Compound, Symmetry, Case, Theory, Remark, Result
Ca2PI, R-3m, -, a fit to the RPA's screening (on r²SCAN's bands), -, reciprocal screening length 1.19 Å⁻¹
CuNbTe2, P21/m, -, HSE06, -, theoretical fundamental gap including spin–orbit effects 0.00 eV
diselenium pentoxide(001), P21/c, "outermost layer O, subsurface O and Se, from the bulk band edges", r²SCAN+rVV10, -, surface electron affinity (EA) 4.72 eV
ZnAlAsSe(11-20), R3m, -, the study of adsorption in HSE06 (starting from r²SCAN's structures), -, HSE06-calculated oxygen adsorption energy ΔE_O 0.25 eV; HSE06-calculated sulfur adsorption energy ΔE_S 0.02 eV; oxygen adsorption energy minus sulfur adsorption energy with the HSE06 hybrid functional 0.24 eV
Ti5B2Te, I4/mcm, -, r2SCAN, -, total spin mag. moment incl. SO coupling 0.35 μB per formula unit
Cu3AlAs2, P3m1, -, r²SCAN+rVV10, -, density 6.08 g cm⁻³; ΔE vs. competing phases 89 meV per atom; E_coh 3.82 eV per atom; D(EF) 0.17 per eV per atom
Ti4C2ON, R-3m, -, r2SCAN, -, imaginary part of the interband dielectric function at 0.5 eV 23; imaginary part of the interband dielectric function at 0.75 eV 8.9; imaginary part of the interband dielectric function at 1 eV 9.6; imaginary part of the interband dielectric function at 1.25 eV 20; imaginary part of the interband dielectric function at 1.5 eV 7.8; imaginary part of the interband dielectric function at 2 eV 4.4
Fm-3m ThSe(100) on Pnma NiSi(111), -, -, r²SCAN+rVV10, -, work of separation W_sep 2.17 J m⁻²; shortest film–substrate distance 2.37 Å; Φ(ThSe) − Φ(NiSi) -1.65 eV
SnSb3(PO4)4, Pm, -, r2SCAN, "has imaginary modes; may be too low, without LO-TO splitting", maximum phonon wavenumber 1149 cm-1
CaGa2P2, P63/mmc, "P-site S (S_P), Δμ at the growth limit of lowest defect ΔHf", r²SCAN with HSE06 band edges, -, formation energy in the +1 charge state with the Fermi level at the valence band maximum 1.69 eV; formation energy in the 0 charge state with the Fermi level at the valence band maximum 2.26 eV; formation energy in the -1 charge state with the Fermi level at the valence band maximum 2.98 eV
SrIrIn5(101), P4/mmm, "outermost layer half a layer of Sr, subsurface In", r2SCAN, -, electron work function 2.98 eV
sphalerite-type cadmium selenide, -, "temperature: 300, mass of: Se, mass: 32.1", "Boltzmann equation in r²SCAN, with Se's mass set to 32.1", -, "directionally averaged κL at 300 K from the r2SCAN phonon BTE with one element's mass altered 10.98 W/mK; phonon thermal conductivity κph in the highest-κ direction at 300 K, from the Boltzmann equation with r2SCAN and a modified mass for one element 10.98 W/mK; smallest principal component of the lattice thermal conductivity tensor at 300 K from the Boltzmann transport equation with r²SCAN and a modified mass for one element 10.98 W/mK; r2SCAN-BTE phonon thermal conductivity anisotropy factor (highest/lowest direction) at 300 K after changing the atomic mass of one element 1.00; isotopically pure average lattice thermal conductivity at 300 K (r2SCAN, BTE, one element's mass changed) 11.57 W/mK; average phonon linewidth-to-frequency ratio at 300 K from the r2SCAN Boltzmann transport equation with the mass of one element modified 0.98 %"
shortite Na2Ca2(CO3)3, -, -, r2SCAN, -, conduction-band effective mass along b 0.74 m0; electron effective mass along c 0.75 m0; me*[100] 0.81 m0
NiPtAl4, P4/mmm, "(1,1) superlattice", HSE06, -, theoretical energy band gap 0.00 eV
Pm-3m SmRh(100) on Fm-3m TaN(100), -, -, r²SCAN+rVV10, -, work of separation W_sep 2.97 J m⁻²; shortest film–substrate distance 2.12 Å; Φ(SmRh) − Φ(TaN) 0.980 eV
Hg2Cd4TeSSe4, Cm, -, Stillinger-Weber (force field), -, VRH shear modulus G 25.38 GPa; polycrystalline Young's modulus (Hill) 65.44 GPa; highest Γ-point phonon frequency of the simulation cell 352.7 cm-1; mixing enthalpy with respect to P3m1 HgCd2SSe2 and P3m1 HgCd2TeSe2 2.111 meV per atom; Poisson's ratio (Voigt–Reuss–Hill average) 0.289; longitudinal sound velocity vl (polycrystalline) 3.633 km/s